## In4Bi3S10 [P-1], Br-for-S substitution, site 2i at 0.37 0.52 0.9, in the growth that favours it most
r2SCAN with HSE06 band edges results
formation energy at the VBM for charge state +1: -0.51 eV
formation energy at the VBM for charge state -1: 2.21 eV

## AuRbBr4 [P21/c], Au vacancy, in equilibrium with the phases into which the crystal would decompose
r2SCAN+rVV10 with HSE06 band edges results
formation energy at the VBM for charge state +1: 0.35 eV
formation energy at the VBM for charge state 0: 1.75 eV
formation energy at the VBM for charge state -1: 3.42 eV
formation energy at the VBM for charge state -2: 6.54 eV

## SnCsSe3 [P-1], Cl-for-Se substitution, site 2i at 0.34 0.21 0.95, in the growth that favours it most
r2SCAN+rVV10 with HSE06 band edges results
formation energy at the VBM for charge state +1: -0.20 eV
formation energy at the VBM for charge state -1: 2.92 eV

## Hg2MgS3 [Imm2], Hg-on-S antisite defect, site 4d at 0 0.16 0.25, in the growth that favours it most
r2SCAN+rVV10 with HSE06 band edges results
remark: From another starting structure this defect rearranged the whole cell, so a lower form exists, its energies are upper limits, and its levels may be wrong
formation energy at the VBM for charge state +2: -0.69 eV
formation energy at the VBM for charge state 0: 2.09 eV
formation energy at the VBM for charge state -1: 4.18 eV
formation energy at the VBM for charge state -2: 5.95 eV

## SnHfO4 [Cmmm], native Hf interstitial, in the growth that favours it most
r2SCAN with HSE06 band edges results
remark: further charges may be stable
formation energy at the VBM for charge state +4: -5.54 eV
formation energy at the VBM for charge state +3: -2.79 eV
formation energy at the VBM for charge state +2: -0.25 eV

## Tm3B5O12 [Pmna], Zr-for-Tm substitution, site 4e at 0.13 0 0, in the growth that favours it most
r2SCAN with HSE06 band edges results
formation energy at the VBM for charge state +1: -3.74 eV
formation energy at the VBM for charge state 0: 1.17 eV
formation energy at the VBM for charge state -1: 8.26 eV

## RbH2PO3 [P21/c], Sr-for-Rb substitution, site 4e at 0.05 0.02 0.23, in equilibrium with the phases into which the crystal would decompose
r2SCAN with HSE06 band edges results
formation energy at the VBM for charge state +1: -3.14 eV
formation energy at the VBM for charge state -1: 8.74 eV

## HgCu2GeTe2Se2 [C2], Ge vacancy, in the growth that favours it most
r2SCAN+rVV10 with HSE06 band edges results
remark: further charges may be stable
formation energy at the VBM for charge state +2: 1.97 eV
formation energy at the VBM for charge state 0: 1.99 eV
formation energy at the VBM for charge state -1: 2.99 eV
formation energy at the VBM for charge state -2: 3.26 eV
formation energy at the VBM for charge state -3: 3.83 eV
formation energy at the VBM for charge state -4: 4.42 eV

## tetragonal BaO2 [I4/mmm], Ba vacancy, in equilibrium with the phases into which the crystal would decompose
r2SCAN with HSE06 band edges results
remark: further charges may be stable
formation energy at the VBM for charge state -2: 4.80 eV

## Sn7TiO16 [Immm], Sb-for-Sn substitution, site 4j at 0.5 0 0.38, in the growth that favours it most
r2SCAN with HSE06 band edges results
remark: further charges may be stable
formation energy at the VBM for charge state +1: -2.94 eV
formation energy at the VBM for charge state -1: 4.26 eV

## Sn4Zn3BaO12 [Im-3], K-for-Ba substitution, in the growth that favours it most
r2SCAN with HSE06 band edges results
formation energy at the VBM for charge state +1: 1.09 eV
formation energy at the VBM for charge state 0: 1.12 eV
formation energy at the VBM for charge state -1: 1.90 eV

## Sn8Ba13Si6As22 [I-42m], In-for-Sn substitution, in the growth that favours it most
r2SCAN+rVV10 with HSE06 band edges results
remark: further charges may be stable
formation energy at the VBM for charge state 0: 0.59 eV
formation energy at the VBM for charge state -1: 1.03 eV

## MgHg2CdTe4 [I-42m], Mg vacancy, in the growth that favours it most
r2SCAN+rVV10 with HSE06 band edges results
remark: further charges may be stable
formation energy at the VBM for charge state +4: 1.51 eV
formation energy at the VBM for charge state +3: 1.28 eV
formation energy at the VBM for charge state +2: 1.03 eV
formation energy at the VBM for charge state 0: 1.34 eV
formation energy at the VBM for charge state -2: 2.18 eV

## Sr2GeO4 [P21/c], Tb-for-Sr substitution, site 4e at 0.02 0.0 0.3, in the growth that favours it most
r2SCAN with HSE06 band edges results
formation energy at the VBM for charge state +1: -2.90 eV
formation energy at the VBM for charge state -1: 6.31 eV

## chalcopyrite SnZnP2 [I-42d], Li-for-Zn substitution, in the growth that favours it most
r2SCAN with HSE06 band edges results
formation energy at the VBM for charge state 0: 1.23 eV
formation energy at the VBM for charge state -1: 1.27 eV

## ZnCd2Se2S [Cmc21], Se-on-S antisite defect, in the growth that favours it most
r2SCAN+rVV10 with HSE06 band edges results
remark: Its formation energy is below zero at every Fermi level, so either the crystal takes up this defect in bulk, or a competing phase that would limit it isn't listed
formation energy at the VBM for charge state 0: -0.13 eV

## 6H-SiC [P63mc], C on Si's site, site 2b at 1/3 2/3 0.83, in the growth that favours it most
r2SCAN with HSE06 band edges results
formation energy at the VBM for charge state +1: 3.38 eV
formation energy at the VBM for charge state 0: 3.24 eV

## Ca3SrO4 [Pm-3m], N-for-O substitution, site 1b at 0.5 0.5 0.5, in the growth that favours it most
r2SCAN with HSE06 band edges results
formation energy at the VBM for charge state 0: 1.08 eV
formation energy at the VBM for charge state -1: 3.20 eV

## In2TiO5 [Pnma], Sn on In's site, site 4c at 0.17 0.25 0.74, in the growth that favours it most
r2SCAN with HSE06 band edges results
formation energy at the VBM for charge state +1: -3.06 eV
formation energy at the VBM for charge state 0: 0.62 eV

## CuAgS [Pnma], Sm-for-Ag substitution, in the growth that favours it most
r2SCAN with HSE06 band edges results
remark: further charges may be stable
formation energy at the VBM for charge state +2: 1.91 eV
formation energy at the VBM for charge state +1: 2.63 eV
formation energy at the VBM for charge state 0: 3.59 eV

## Sr3Ga2P4 [C2/c], interstitial Ga, in the growth that favours it most
r2SCAN with HSE06 band edges results
remark: further charges may be stable
formation energy at the VBM for charge state +3: 0.07 eV
formation energy at the VBM for charge state +2: 0.60 eV
formation energy at the VBM for charge state +1: 1.12 eV
formation energy at the VBM for charge state 0: 2.67 eV

## Ga2SrO4 [P21/c], Si-for-Ga substitution, site 4e at 0.26 0.61 0.93, in the growth that favours it most
r2SCAN with HSE06 band edges results
remark: further charges may be stable
formation energy at the VBM for charge state +1: -2.90 eV
formation energy at the VBM for charge state -1: 6.22 eV

## 2H-WS2, Nb-for-W substitution, in the growth that favours it most
r2SCAN+rVV10 with HSE06 band edges results
formation energy at the VBM for charge state 0: 0.30 eV
formation energy at the VBM for charge state -1: 0.40 eV

## AlAgSeS [Cc], Sr-for-Ag substitution, in the growth that favours it most
r2SCAN with HSE06 band edges results
formation energy at the VBM for charge state +1: 0.20 eV
formation energy at the VBM for charge state 0: 2.84 eV
formation energy at the VBM for charge state -1: 5.90 eV